First-principles data

Compound  Symmetry  System  Method  Remark  Result
Sc₂MgPt₂  P4/mbm  -  r2SCAN  -  volume 19 Å³/atom
LiNbSiO₅  C2/c  -  r2SCAN  -  E_hull 11 meV per atom; cohesion energy 6.23 eV atom⁻¹; ρ_calc 3.60 g/cm^3
B2 YRh  -  -  r2SCAN  -  incompressibility 117 GPa
Mg₆Rh₅Pt  Immm  -  r2SCAN  -  volume 15 Å³/atom
TiRuSi  P6̄2m  -  LDA  doubtful: the average over energy may be far from the value at the Fermi level itself, and can even change the other way  density of states within about 0.4 eV of the Fermi energy 0.717 states/eV per atom
Cs₂SeBr₄Cl₂  I4/mmm  -  r²SCAN+rVV10  -  298 K rms displacement ⟨u_c²⟩^(1/2) of cesium atoms 0.155 Å; Cs RMS displacement ⊥ c at 298 K 0.169 Å; 298 K rms displacement ⟨u_c²⟩^(1/2) of selenium atoms 0.134 Å; Se RMS displacement ⊥ c at 298 K 0.131 Å; 298 K rms displacement ⟨u_c²⟩^(1/2) of bromine atoms 0.174 Å; Br RMS displacement ⊥ c at 298 K 0.149 Å
PdF5  C2/c  -  r²SCAN+rVV10  -  first moment of the normalized phonon density of states 316 cm^-1; θD (from mean phonon frequency) 607 K; width of the largest phonon bandgap 51 cm^-1; vibrational zero-point energy 58.9 meV per atom; specific heat cv at 298 K 0.593 kJ/(kg K)
MnO3Cl  Cmc21  at 6 GPa  r²SCAN+D3(BJ)  -  volume 14 Å³/atom
Sr₂MnNbO₆  Fm3̄m  -  PBEsol  -  density of states within about 0.2 eV of the Fermi energy 0.207 states/eV per atom; spin polarization ratio near the Fermi energy -92.41 %; maximum atom-resolved spin moment 1.954 Bohr magnetons
ordered CdSe₀.₂S₀.₈  R3m  Cd vacancy, Wyckoff site 3a, (x, y, z) = (0, 0, 0), atomic chemical potentials minimizing the defect formation energy  r²SCAN+rVV10 with HSE06 band edges  further charges may be stable  E_f(q = +2, EF = E_VBM) 1.60 eV; E_f(q = 0, EF = E_VBM) 2.05 eV; E_f(q = -1, EF = E_VBM) 2.24 eV; E_f(q = -2, EF = E_VBM) 3.46 eV
ordered Mg₁.₅Zn₀.₅Ga  Cmmm  -  r2SCAN  -  elastic shear modulus 27.6 GPa; Young's modulus 71.1 GPa; Poisson's ratio σ 0.29; ρ_calc 4.26 g/cm^3; bulk modulus of elasticity 56.0 GPa; elastic anisotropy index Aᵁ 0.19
Y2ZnGa3  Pmm2  -  r2SCAN  -  color coordinate L* 73; a* 2; CIE b* -2; chroma C* 3
LaNi₂Si₂  I4/mmm  -  r2SCAN  -  Fermi-level DOS projected onto La 5d orbitals (per eV per La atom) 0.78; Fermi-level DOS projected onto La 4f orbitals (per eV per La atom) 0.067; Fermi-level DOS projected onto Ni 3d orbitals (per eV per Ni atom) 0.82; Fermi-level DOS projected onto Si 3p orbitals (per eV per Si atom) 0.41
C₆H₆BClO₂  P2₁/c  -  r²SCAN+rVV10  -  E_hull 185 meV per atom; cohesion energy 5.09 eV atom⁻¹; ρ_calc 1.49 g/cm^3
Ba3NiSb2O9  P63mc  -  HSE06+D3  -  ΔHf -2.3 eV atom⁻¹
Na₂H₂P₂O₇·6H₂O  C2/c  -  r²SCAN+rVV10  -  electric field gradient (EFG) Vzz at sodium nuclei 0.32 ×10²¹ V/m²; asymmetry parameter η of the Na EFG tensor 0.37; magnitude of e²qQ/h at the Na site 0.804 MHz; highest NQR transition frequency for Na 0.411 MHz; electric field gradient (EFG) Vzz at phosphorus nuclei 5.54 ×10²¹ V/m²; asymmetry parameter η of the P EFG tensor 0.92
rock-salt MgO  -  Al incorporated on the Mg sublattice adjacent to Ga incorporated on the Mg sublattice  r2SCAN  -  minimum computed energy of the pair at 4.21 Å relative to the pair at its shortest separation (total charge +2) 0.02 eV
CsAgO2  Pmmm  -  PBEsol  -  calculated energy gap 0.5 eV
pyrochlore Nd₂Sn₂O₇  -  T = 600 K  r2SCAN  -  cubic force at classical thermal amplitudes (% of harmonic) 20; percentage of the inverse lifetime of heat-carrying phonons due to four-phonon collisions 13; coherence contribution to lattice thermal conductivity in percent 20
In3Ga3PAs5  Cm  Ge substituting for Ga (site 2 of 3), 11.1% Ge  r2SCAN  -  cell length a 15.37 Å; b-axis length 4.151 Å; lattice constant c 9.879 Å
Y2Ni2Sn  Immm  (010) surface, 8.3 Å film  HSE06  -  density of states within about 0.2 eV of the Fermi energy 0.602 states/eV per atom
Rb₂PuAs₂O₆  C2/m  -  r2SCAN  -  volume 21 Å³/atom
BaSrCdBiSb  Cmc2₁  -  r²SCAN+rVV10  -  magnitude of e²qQ/h at the Bi site 494 MHz; highest NQR transition frequency for Bi 77.7 MHz; electric field gradient (EFG) Vzz at antimony nuclei -19.7 ×10²¹ V/m²; asymmetry parameter η of the Sb EFG tensor 0.61; magnitude of e²qQ/h at the Sb site 258 MHz; highest NQR transition frequency for Sb 72.8 MHz
MgBeSe₂  Pmn2₁  -  r²SCAN+rVV10  -  ρ_calc 4.19 g/cm^3; energy relative to the most stable decomposition products 38 meV per atom; cohesion energy 3.95 eV atom⁻¹